Computed values

Q: What does r2SCAN meta-GGA give for cubic double perovskite strontium aluminum tantalate?
A: The high-frequency dielectric constant is 4.02, the minimum optical phonon frequency at q = 0 is 47 cm-1 and the maximum zone-center phonon frequency with LO-TO splitting is 868 cm-1.

Task: estimate the r2SCAN meta-GGA result for tetragonal zirconium germanate (ZrGeO4) (I4_1/amd, no. 141).
Answer: density 5.35 g cm⁻³ and cohesive energy (E_coh) 6.27 eV per atom

Q: What does r²SCAN+U give for monoclinic Co5 Li3 O8 (P2/m, no. 10)?
A: The density is 5.45 g cm⁻³ and the energy relative to the most stable decomposition products is 67 meV/atom.

Q: What does r2SCAN meta-GGA give for cubic Al1 Au1 Cu1 (F-43m, no. 216)?
A: The lowest optical phonon frequency at Γ (imaginary shown as negative) is 154.9 cm-1.

Task: estimate the DFT (PBEsol) result for a sheet of NbTeSe.
Answer: lowest optical phonon frequency at Γ (imaginary shown as negative) 105.3 cm-1

Q: What does DFT (PBE) give for hexagonal B2 Co3 Tm1 (P6/mmm, no. 191)?
A: The density is 9.51 g cm⁻³, the energy relative to the most stable decomposition products is -32 meV/atom and the DOS(E_F) is 0.51 per eV per atom.

Task: estimate the r2SCAN meta-GGA result for Li7Pd4Ga5 (P-43m).
Answer: calculated E_gap 0.0 eV

Task: estimate the PBEsol+DMFT at 600 K with a fixed double counting, paramagnetic result for monoclinic C1 Fe1 Mn1 (P2/m, no. 10) (double counting: fixed, kelvin: 600).
Answer: gap in the paramagnetic DMFT spectral function 0.0 eV, mass enhancement m*/m from DFT+DMFT 3.3, DMFT-calculated electronic heat capacity coefficient per f.u. 53.1 mJ/(mol K²), max. long-lived local moment m_z (DMFT, PM phase) 1.7 μ_B and maximum root-mean-square z component of the instantaneous local moment in DMFT 2.52 μ_B

Task: estimate the r2SCAN meta-GGA result for hexagonal Hf1 N2 Se1 Zr1 (P-6m2, no. 187).
Answer: average sound velocity v_m 3.40 km s⁻¹, max. P-wave velocity V_P over all directions 5.75 km s⁻¹, minimum sound velocity over all directions 2.82 km s⁻¹, polycrystalline acoustic impedance 47.0 MRayl and minimum lattice thermal conductivity at room temperature (Cahill model) 0.94 W/mK

Task: estimate the HSE06, changed by as much as spin-orbit coupling changes PBE's result for In3PS2 (P3m1) (gap: HSE06, wavelength: 589, thickness: 500).
Answer: calculated band gap including spin-orbit coupling 1.13 eV

Q: What does r²SCAN+U give for Co3(HPO4)(PO4)(OH)2 (P1) (remark: the magnetic order is undecided)?
A: The net magnetization is 0.1 Bohr magnetons per atom.

Task: estimate the r2SCAN meta-GGA result for BaTeO3 (R3m).
Answer: heat of formation -2.0 eV per atom

Task: estimate the r²SCAN+rVV10 result for monoclinic Ag1 P2 S6 Sb1 (P2_1, no. 4).
Answer: net magnetization 0.0 Bohr magnetons per atom

Q: What does PBEsol on HSE06 bands+SOC give for trigonal Al1 B1 N2 (P3m1, no. 156) (+2.4% (10-10) biaxial strain)?
A: The 300 K electron mobility averaged over x, y and z is 128.9 cm²/Vs, the mean electron mobility in the plane of strain at room temperature is 147.5 cm²/Vs and the 300 K electron mobility, perpendicular to the plane of strain is 91.72 cm²/Vs.

Q: What does r2SCAN meta-GGA give for CrB-type strontium monosilicide (Cmcm, no. 63)?
A: The bulk modulus K is 47 GPa.

Task: estimate the PBE+D3(BJ) result for a sheet of Bi2Sb2SeSTe4 (Cm) (3 layers).
Answer: cleaving energy 0.5 J m⁻²

Q: What does r2SCAN meta-GGA give for orthorhombic Au2 Cd1 Rb2 (Immm, no. 71)?
A: The majority-minus-minority spin polarisation of the current is 0.0 %.

Q: What does PBE+D3(BJ) give for trigonal ordered MoS0.25Se1.25Te0.5 (P3m1, no. 156) (P3m1 ordering, 12% unlike pairs)?
A: The calculated lowest direct band-gap energy E_dir is 1.044 eV.

Task: estimate the DFT (PBE) result for a sheet of PTeAsSe2 (remark: doubtful: the gap is so narrow that the bands may be crossed or inverted).
Answer: calculated lowest direct band-gap energy E_dir 0.296 eV

Q: What does DFT (PBEsol) give for α-zirconium (under 4 GPa pressure)?
A: The lowest optical phonon frequency at Γ (imaginary shown as negative) is 60.67 cm-1, the phonon contribution to the basal-plane electrical resistivity at room temperature is 52.37 μΩ·cm, the c-axis electron-phonon resistivity at room temperature is 41.71 μΩ·cm, the EPC constant λ is 0.759 and the conduction-electron mean free path at room temperature is 2.979 nm.
When Zr (hcp, P63/mmc) is measured, the electron–phonon coupling constant is 0.41 (by McMillan's formula, Coulomb pseudopotential taken as 0.13). When Zr (hcp, P63/mmc) at ambient pressure is measured, the resistivity is 40 μΩ cm (293 K). When Zr (hexagonal, P63/mmc) at ambient pressure is measured, the resistivity is 41.7 μΩ cm.

Q: What does r2SCAN meta-GGA give for orthorhombic S3 V1 (Ama2, no. 40) (remark: the magnetic order is undecided)?
A: The maximum local moment m_max is 0.91 μ_B, the J_s is 0.00 T and the ferromagnetic stabilization energy relative to the lowest competing magnetic order is -0.9 meV per magnetic atom.

Q: What does DFT (PBEsol) give for zinc-blende AlAs (F-43m)?
A: The calculated E_gap is 1.3 eV.
Measurements on it find a band gap of 2.17 eV (298 K).

Q: What does r2SCAN meta-GGA give for monoclinic H1 O6 V3 (Cm, no. 8)?
A: The maximum local moment m_max is 1.24 μ_B, the J_s is 0.52 T, the absolute value of the spin polarization at E_F is 100 % and the ferromagnetic stabilization energy relative to the lowest competing magnetic order is 79 meV per magnetic atom.

Q: What does PBE+D3(BJ) give for a 2D slab of monoclinic Bi1 Sb1 Te3 (P2/m, no. 10) (2 layers thick) (remark: doubtful: differences from other cells or methods may come from unequal k-meshes, smearings or other settings)?
A: The cleaving energy is 0.4 J m⁻².